DFT results

r2SCAN + spin-orbit coupling predicts that conduction electrons in C3H4KN7O [P2_1] (remark: The electrons are so heavy that they may hop rather than move in bands, which the calculation assumes) has a thermopower at 600 K for a doping level of 1e+18 cm⁻³ of -772 uV/K, a thermopower at 600 K for a doping level of 1e+19 cm⁻³ of -574 uV/K, a thermopower at 600 K for a doping level of 1e+20 cm⁻³ of -376 uV/K and a thermopower at 600 K for a doping level of 1e+21 cm⁻³ of -182 uV/K.